DFT results

We ran rev-vdW-DF2 on α-Dy2S3 and found that its conventional cell volume (Z = 4) is 422.6 Å³.
We ran vdW-DF3-opt2 on olivine Co2O4Si and found that its conventional cell volume (Z = 4) is 286.2 Å³ and its volume per atom is 10.22 Å³.
We ran DFT-HSE06 on Sn4Te3Se in Pm-3m and found that its conventional cell volume (8 atoms) is 247.6 Å³.
We ran DFT-PBEsol on NaO2Rh in R-3m and found that its conventional cell volume (hexagonal axes, 12 atoms) is 158.7 Å³.
When Bi4Te3Se3 in R3m is calculated with r2SCAN+rVV10, the conventional cell volume (hexagonal axes) is 959.4 Å³ and the number of formula units Z is 3.
When GeInSb in R-3m is calculated with DFT-PBEsol, the conventional cell volume (hexagonal axes, Z = 6) is 551.8 Å³.
We ran r2SCAN+D3(BJ) on rock-salt SSr in Fm-3m and found that its conventional cell volume (8 atoms) is 217.5 Å³ and its volume per atom is 27.19 Å³.
We ran DFT-r2SCAN on KYS2 in R-3m and found that its conventional cell volume (hexagonal axes, Z = 3) is 310.5 Å³.
When In2Al5P3Bi4 in R3m is calculated with DFT-r2SCAN, the conventional cell volume (hexagonal axes, 42 atoms) is 1193 Å³ and the volume per atom is 28.39 Å³.
We ran MACE-MPA-0 (machine-learned potential) on Co3Mn2Ta in Cmmm and found that its conventional cell volume is 308.0 Å³, its number of atoms in the cell is 24 and its volume per atom is 12.83 Å³.
We ran r2SCAN+rVV10 on beta-AlLiO2 and found that its conventional cell volume (16 atoms) is 159.4 Å³.
When N36PbSb3 in P1 is calculated with r2SCAN+rVV10, the conventional cell volume is 1129 Å³, the number of atoms in the cell is 80 and the volume per atom is 14.11 Å³.
When SbScSe6Si2 in R3 is calculated with r2SCAN+rVV10, the conventional cell volume (hexagonal axes, Z = 3) is 764.1 Å³.
We ran DFT-PBEsol on wurtzite AsIn in P63mc and found that its conventional cell volume (Z = 2) is 115.1 Å³.
We ran DFT-PBEsol on IrPtSi2 in Pmc21 and found that its conventional cell volume (Z = 2) is 115.8 Å³.
When IrMo in P-6m2 is calculated with DFT-PBEsol, the conventional cell volume is 29.03 Å³, the number of atoms in the cell is 2 and the volume per atom is 14.51 Å³.
When Cr2O3 in R-3 is calculated with r2SCAN+U, the conventional cell volume (hexagonal axes) is 308.7 Å³ and the number of atoms in the cell is 30.
When GeY in I41/amd is calculated with DFT-r2SCAN, the conventional cell volume is 365.4 Å³ and the number of atoms in the cell is 16.
We ran r2SCAN+D3(BJ) on C6H11F6N2P in P21/c (remark: doubtful: two programs disagree under rVV10) and found that its conventional cell volume is 965.5 Å³ and its number of formula units Z is 4.
We ran DFT-r2SCAN on GeLaO8SiTa in I-4m2 and found that its conventional cell volume is 295.6 Å³ and its number of atoms in the cell is 24.
When F6H3N in R3 is calculated with r2SCAN+rVV10, the conventional cell volume (hexagonal axes, 30 atoms) is 320.4 Å³ and the volume per atom is 10.68 Å³.
We ran DFT-r2SCAN on ZrCrGe in P4/nmm and found that its conventional cell volume is 103.9 Å³ and its number of formula units Z is 2.
We ran DFT-r2SCAN on HfIr2Sc2 in P-3m1 and found that its conventional cell volume (5 atoms) is 98.50 Å³ and its volume per atom is 19.70 Å³.
When Cu3Ni3SSe5 in P3m1 is calculated with DFT-PBEsol, the conventional cell volume is 210.4 Å³ and the number of formula units Z is 1.
When AuPd3 in I4/mmm is calculated with DFT-r2SCAN, the conventional cell volume (Z = 2) is 124.4 Å³.
When Al7Mg in R-3m is calculated with PET-OMAD-S (machine-learned potential), the conventional cell volume (hexagonal axes) is 404.0 Å³, the number of atoms in the cell is 24 and the volume per atom is 16.83 Å³.
We ran r2SCAN+rVV10 on Lu3Rh8Th2Y3 in Pm-3m and found that its conventional cell volume is 318.6 Å³ and its number of atoms in the cell is 16.
When Cl6CsNp2 in C2/m is calculated with r2SCAN+rVV10, the conventional cell volume (18 atoms) is 674.5 Å³ and the volume per atom is 37.47 Å³.
We ran SevenNet-l3i5 (machine-learned potential) on ordered Cs1.5Na1.5As in R-3m and found that its conventional cell volume (hexagonal axes) is 993.8 Å³, its number of atoms in the cell is 24 and its volume per atom is 41.41 Å³.
When MnNdOTe2 in C2/m is calculated with PET-OMat-S (machine-learned potential), the conventional cell volume is 459.9 Å³ and the number of formula units Z is 4.
We ran DFT-PBE on BaSr in Pm-3m and found that its conventional cell volume is 117.7 Å³, its number of formula units Z is 1 and its volume per atom is 58.84 Å³.
When CrMoN2 in R-3m is calculated with SevenNet-0 (machine-learned potential) (remark: not the ground state), the conventional cell volume (hexagonal axes, 12 atoms) is 112.2 Å³.